Computed values

Within PET-OMAD-S (machine-learned potential), orthorhombic Ca$_2$Hf$_3$ZrIr$_4$ intermetallic [C222] is found to have a volume of the unit cell of 431.1 Å³ and a number of formula units Z of 2.

Within r2SCAN+rVV10, triclinic MgSi(OH)$_6$ [P1] is found to have a unit cell volume (14 atoms) of 94.78 Å³ and a volume per atom of 6.770 Å³.

orthorhombic iron phosphide (FeP$_2$) [Immm] was studied in PET-OMat-S (machine-learned potential), where its cell volume V equals 76.56 Å³, its number of atoms in the cell equals 6 and its volume per atom equals 12.76 Å³.

rhombohedral tin lead silicide (Sn$_2$Pb$_3$Si$_3$) [R3m] was studied in GGA-PBEsol, where its volume of the conventional unit cell (hexagonal axes, Z = 3) equals 663.4 Å³ and its volume per atom equals 27.64 Å³.

Within PET-OMat-S (machine-learned potential), Zr6TeSe5 [P-62m] is found to have a unit-cell volume of 248.1 Å³, a number of formula units Z of 1 and a volume per atom of 20.67 Å³.

orthorhombic ordered In$_{0.5}$Ga$_{0.5}$S [I222] was studied in r²SCAN, where its unit cell volume equals 375.4 Å³, its number of atoms in the cell equals 16 and its volume per atom equals 23.46 Å³.

monoclinic MgPtZn intermetallic [Pm] was studied in vdW-DF2, where its unit cell volume (Z = 2) equals 102.6 Å³ and its volume per atom equals 17.11 Å³.

Within r²SCAN, orthorhombic NbMoCo intermetallic [Ima2] is found to have a volume of the conventional unit cell of 175.3 Å³, a number of formula units Z of 4 and a volume per atom of 14.61 Å³.

tetragonal lead palladium fluoride (PbPdF$_4$) [I4/mcm] was studied in r²SCAN, where its cell volume V (24 atoms) equals 375.1 Å³.

Within r2SCAN+rVV10, monoclinic sodium neptunium selenide (Na$_2$NpSe$_3$) [C2/m] is found to have a unit-cell volume of 615.4 Å³, a number of atoms in the cell of 24 and a volume per atom of 25.64 Å³.

Within LDA, orthorhombic WPt intermetallic [Pmma] is found to have a volume of the unit cell (4 atoms) of 59.22 Å³.

Within r²SCAN, hexagonal LaMgAl intermetallic [P-62m] is found to have a unit cell volume of 241.8 Å³ and a number of atoms in the cell of 9.